We ran DFT-r2SCAN on Hf2Zr5B4N4 (P3m1, No. 156) and found that its cell volume is 181.3 Å³, its number of atoms in the cell is 15 and its volume per atom is 12.09 Å³.
When InGa4Sb3Te3 (Pmm2) is calculated with DFT-PBEsol, the cell volume (Z = 1) is 343.1 Å³.
We ran PET-OMat-S (machine-learned potential) on Al8P2As4BiSb (I-42m, No. 121) and found that its cell volume is 789.1 Å³ and its number of atoms in the cell is 32.
When perovskite TlCrO3 is calculated with r2SCAN+U, the cell volume is 221.8 Å³, the number of formula units Z is 4 and the volume per atom is 11.09 Å³.
When CsBC (P-6m2, No. 187) is calculated with PET-OMat-S (machine-learned potential), the cell volume is 46.31 Å³ and the number of formula units Z is 1.
When FeTe2O5Br (P21/c, No. 14) is calculated with DFT (LDA) (remark: it relaxed far from the starting structure), the cell volume is 1097 Å³ and the number of atoms in the cell is 72.
When InGaS2 (Pmn21, No. 31) is calculated with DFT (LDA), the cell volume is 163.6 Å³, the number of formula units Z is 2 and the volume per atom is 20.45 Å³.
When Mg2SiGeO6 (C2/m, No. 12) is calculated with DFT-r2SCAN, the cell volume (20 atoms) is 171.9 Å³.
We ran r2SCAN+rVV10 on MgIn2S4 (Pnma) and found that its cell volume (Z = 4) is 618.0 Å³.
When NF3 (P213, No. 198) is calculated with r2SCAN+rVV10, the cell volume (Z = 4) is 217.0 Å³.
We ran PBE+D3 on Rh2VSn (I4/mmm, No. 139) and found that its cell volume (Z = 2) is 119.0 Å³ and its volume per atom is 14.88 Å³.
When Mg2Cd3Se2Te3 (Imm2, No. 44) is calculated with DFT-HSE06, the cell volume is 638.8 Å³, the number of formula units Z is 2 and the volume per atom is 31.94 Å³.
When Ti4Co7Ge6 (Im-3m, No. 229) is calculated with DFT (LDA), the cell volume (34 atoms) is 419.9 Å³ and the volume per atom is 12.35 Å³.
We ran SevenNet-l3i5 (machine-learned potential) on AgInSe2 (R-3m, No. 166) and found that its cell volume (hexagonal axes) is 277.9 Å³, its number of formula units Z is 3 and its volume per atom is 23.16 Å³.
When BaPb3S4 (Cmmm, No. 65) is calculated with PET-OMat-S (machine-learned potential), the cell volume (16 atoms) is 459.6 Å³.
When Ni3Cu (P4/mmm, No. 123) is calculated with DFT-PBEsol, the cell volume (4 atoms) is 42.41 Å³ and the volume per atom is 10.60 Å³.
When AgCuF6 (P312, No. 149) is calculated with DFT-r2SCAN, the cell volume (8 atoms) is 94.78 Å³ and the volume per atom is 11.85 Å³.
We ran r2SCAN+rVV10 on Be2Ge2As3P (C2, No. 5) and found that its cell volume is 304.6 Å³, its number of atoms in the cell is 16 and its volume per atom is 19.04 Å³.
We ran r2SCANh on Zn15PdSn8O32 (C2/m, No. 12) and found that its cell volume (112 atoms) is 1297 Å³.
When Mo3Se4 (R-3) is calculated with DFT-r2SCAN, the cell volume (hexagonal axes, 42 atoms) is 934.1 Å³.
We ran r2SCAN+rVV10 on BiAs3O6 (P-1, No. 2) and found that its cell volume is 306.4 Å³, its number of atoms in the cell is 20 and its volume per atom is 15.32 Å³.
We ran DFT-r2SCAN on B2 CsBr and found that its cell volume (Z = 1) is 80.92 Å³.
We ran DFT-PBEsol on Si3CO8 (C2, No. 5) and found that its cell volume (24 atoms) is 280.9 Å³.
When D022 VNi3 (I4/mmm) is calculated with HSEsol, the cell volume is 84.32 Å³, the number of atoms in the cell is 8 and the volume per atom is 10.54 Å³.
We ran r2SCAN+rVV10 on CaGaSbO (R3m, No. 160) and found that its cell volume (hexagonal axes) is 256.3 Å³ and its number of atoms in the cell is 12.
When Si4CSn3 (Pm, No. 6) is calculated with DFT-r2SCAN, the cell volume is 175.7 Å³ and the number of atoms in the cell is 8.
We ran r2SCAN+rVV10 on Mn2Pd (Cmcm, No. 63) and found that its cell volume is 175.7 Å³, its number of formula units Z is 4 and its volume per atom is 14.64 Å³.
We ran r2SCAN+U on Na4CrO5 (P1, No. 1) and found that its cell volume (20 atoms) is 288.8 Å³ and its volume per atom is 14.44 Å³.
When Ni3Ga2Sb2 (C2/m, No. 12) is calculated with PET-OMat-S (machine-learned potential), the cell volume (14 atoms) is 238.2 Å³.
When Sr2Ca2Mg2AsP3 (Cm, No. 8) is calculated with DFT-r2SCAN, the cell volume is 505.3 Å³ and the number of formula units Z is 2.
When GeSc2Se2Te2 (Imm2, No. 44) is calculated with optB88-vdW, the cell volume is 379.0 Å³ and the number of atoms in the cell is 14.
We ran r2SCAN+rVV10 on Sc5Zr4N10 (C2/m, No. 12) and found that its cell volume (38 atoms) is 459.0 Å³.